{"formula": "Pd4SiP", "sg": "P4/mmm, #123", "xc": "PBEsol", "total moment μ_tot [μB per formula unit]": 0.00}
{"formula": "Sr3Cu2Ge3", "sg": "Pnma, #62", "xc": "r2SCAN", "magnetic moment per formula unit [μB]": 0.00}
{"formula": "Rb2V2O3S2", "sg": "C2/m, #12", "xc": "r²SCAN+rVV10", "remark": "the magnetic order is undecided", "total spin moment [μB/formula unit]": 2.00}
{"formula": "Li3Np2TiS6", "sg": "C2/m, #12", "xc": "r2SCAN", "net magnetic moment [μB/formula unit]": 0.00}
{"formula": "Pt2Cu3Ni3", "sg": "Fmmm, #69", "xc": "PBEsol+SOC", "remark": "another spin order may be lower", "total spin moment [μB/formula unit]": 1.11}
{"formula": "CoTiO3", "sg": "R-3", "xc": "LAK", "remark": "in its own antiferromagnetic order", "magnetic moment [μB per formula unit]": 0.00}
{"formula": "Co3Ge2Te2", "sg": "R-3m, #166", "xc": "rSCAN", "remark": "another spin order may be lower", "total magnetic moment per formula unit [μB]": 4.22}
{"formula": "PtCu2Ag5", "sg": "P4/mmm, #123", "xc": "r2SCAN", "magnetic moment per formula unit [μB]": 0.00}
{"formula": "InTiTe2", "sg": "P4/mmm, #123", "xc": "mBEEF", "remark": "another spin order may be lower", "magnetic moment [μB per formula unit]": 2.04}
{"formula": "pyrite-type NiS2", "sg": "Pa-3, #205", "xc": "r2SCAN", "total spin moment per formula unit [μB]": 0.00}
{"formula": "K2Cu8S7", "sg": "P3m1", "xc": "r2SCAN", "total spin moment [μB/formula unit]": 0.00}
{"formula": "hexagonal Y2O2S", "sg": "P-3m1, #164", "xc": "r2SCAN", "magnetic moment [μB/formula unit]": 0.00}